{"formula": "KYCo2O6", "sg": "P4/mmm", "xc": "SevenNet-0 (machine-learned potential)", "unit-cell volume (10 atoms) [Å³]": 112.6}
{"formula": "barium holmium niobate", "sg": "Fm-3m", "xc": "r²SCAN", "cell volume V (40 atoms) [Å³]": 600.8, "volume per atom [Å³]": 15.02}
{"formula": "L21 Co2MnSi", "xc": "r²SCAN", "unit-cell volume [Å³]": 174.1, "number of atoms in the cell": 16, "volume per atom [Å³]": 10.88}
{"formula": "Zn4GeTeSe4", "sg": "I4/m", "xc": "r²SCAN", "unit-cell volume [Å³]": 406.2, "number of formula units Z": 2}
{"formula": "SbNb2PO10", "sg": "Pm", "xc": "PET-OMAD-S (machine-learned potential)", "cell volume (Z = 1) [Å³]": 193.9}
{"formula": "In4GaN5", "sg": "I-4", "xc": "GGA-PBEsol", "cell volume [Å³]": 291.4, "number of formula units Z": 2}
{"formula": "InGa3Al2P6", "sg": "Cm", "xc": "PET-MAD-S 1.6 (machine-learned potential)", "volume of the unit cell [Å³]": 509.1, "number of atoms in the cell": 24}
{"formula": "TbOs2SiC", "sg": "Cmcm", "xc": "r²SCAN", "conventional cell volume (Z = 4) [Å³]": 303.6}
{"formula": "PbZn15Ge16O48", "sg": "R3", "xc": "r²SCANh", "unit-cell volume (hexagonal axes) [Å³]": 2395, "number of atoms in the cell": 240, "volume per atom [Å³]": 9.980}
{"formula": "AgTe2", "sg": "Pa-3", "xc": "r²SCAN", "cell volume (Z = 4) [Å³]": 345.2, "volume per atom [Å³]": 28.77}
{"formula": "LiAuTaCl6", "sg": "R3", "xc": "rev-vdW-DF2", "cell volume V (hexagonal axes, 27 atoms) [Å³]": 622.3, "volume per atom [Å³]": 23.05}
{"formula": "BaZnAl3", "sg": "I-4m2", "xc": "GGA-PBEsol", "unit cell volume (Z = 2) [Å³]": 223.8, "volume per atom [Å³]": 22.38}
{"formula": "CaOs2Si2", "sg": "I4/mmm", "xc": "r²SCAN", "unit-cell volume [Å³]": 169.5, "number of formula units Z": 2}
{"formula": "CsRbKNaS2", "sg": "Pmm2", "xc": "WC", "unit-cell volume (6 atoms) [Å³]": 188.1, "volume per atom [Å³]": 31.35}
{"formula": "WV2TaC4", "sg": "R3m", "xc": "SOGGA11", "unit cell volume (hexagonal axes, 24 atoms) [Å³]": 244.5, "volume per atom [Å³]": 10.19}
{"formula": "IrNiSi2", "sg": "Pmm2", "xc": "HSE", "unit cell volume (Z = 1) [Å³]": 49.52}
{"formula": "CdGaAlTe4", "sg": "I-4", "xc": "r²SCAN", "cell volume (14 atoms) [Å³]": 460.3}
{"formula": "Li2MoO3(TeO3)", "sg": "P21/c", "xc": "rev-vdW-DF2", "volume of the unit cell [Å³]": 488.0, "number of atoms in the cell": 40, "volume per atom [Å³]": 12.20}
{"formula": "Sb3S2", "sg": "R-3m", "xc": "PET-OMat-S (machine-learned potential)", "cell volume (hexagonal axes) [Å³]": 390.9, "number of atoms in the cell": 15}
{"formula": "ZnNi2O3(O2)", "sg": "Pmmn", "xc": "r²SCAN+U+rVV10", "unit-cell volume [Å³]": 220.2, "number of formula units Z": 2, "volume per atom [Å³]": 13.76}
{"formula": "Sr2ZrTiO6", "sg": "Fm-3m", "xc": "DFT-LDA", "unit-cell volume [Å³]": 504.7, "number of atoms in the cell": 40}
{"formula": "Zn4Si3GeAs8", "sg": "C2", "xc": "r²SCAN", "volume of the unit cell [Å³]": 700.1, "number of formula units Z": 2}
{"formula": "K2PdS2", "sg": "Cmc21", "xc": "GGA-PBEsol", "unit cell volume [Å³]": 485.8, "number of atoms in the cell": 20}
{"formula": "PtPbSbO6", "sg": "P312", "xc": "r²SCAN", "volume of the unit cell [Å³]": 120.9, "number of atoms in the cell": 9}